{"compound": "BaRu₂O₆", "space_group": "P3̄1m", "system": "T/K = 600", "method": "r²SCAN", "phonon frequency below which 50% of the heat is carried [cm-1]": 71, "phonon frequency below which 90% of the heat is carried [cm-1]": 282}
{"compound": "SmMnO₃", "space_group": "Pnma", "system": "T/K = 600", "method": "r2SCAN+U", "phonon frequency below which 50% of the heat is carried [cm-1]": 70, "phonon frequency below which 90% of the heat is carried [cm-1]": 379}
{"compound": "LiBeN", "space_group": "P2₁/c", "system": "T/K = 300", "method": "r²SCAN", "phonon frequency below which 50% of the heat is carried [cm-1]": 150, "phonon frequency below which 90% of the heat is carried [cm-1]": 405}
{"compound": "Zn2Sn2As3N", "space_group": "C2", "system": "at 600 K", "method": "r²SCAN", "phonon frequency below which 50% of the heat is carried [cm-1]": 41, "phonon frequency below which 90% of the heat is carried [cm-1]": 94}
{"compound": "wolframite-type ScNbO4", "space_group": "P2/c", "system": "at 300 K", "method": "r²SCAN", "phonon frequency below which 50% of the heat is carried [cm-1]": 89, "phonon frequency below which 90% of the heat is carried [cm-1]": 276}
{"compound": "Ba4Nb2TeO12", "space_group": "R3m", "system": "at 300 K", "method": "r²SCAN", "phonon frequency below which 50% of the heat is carried [cm-1]": 54, "phonon frequency below which 90% of the heat is carried [cm-1]": 179}
{"compound": "BaMg₂BiSb", "space_group": "P3m1", "system": "T/K = 300", "method": "r2SCAN+rVV10", "phonon frequency below which 50% of the heat is carried [cm-1]": 46, "phonon frequency below which 90% of the heat is carried [cm-1]": 80}
{"compound": "LaCuSeS", "space_group": "P2₁/c", "system": "T/K = 300", "method": "r²SCAN", "phonon frequency below which 50% of the heat is carried [cm-1]": 37, "phonon frequency below which 90% of the heat is carried [cm-1]": 126}
{"compound": "Y₃TaO₇", "space_group": "P1̄", "system": "T/K = 300", "method": "r²SCAN", "phonon frequency below which 50% of the heat is carried [cm-1]": 52, "phonon frequency below which 90% of the heat is carried [cm-1]": 234}
{"compound": "LaLuO₃", "space_group": "R3̄", "system": "T/K = 600", "method": "r²SCAN", "phonon frequency below which 50% of the heat is carried [cm-1]": 47, "phonon frequency below which 90% of the heat is carried [cm-1]": 139}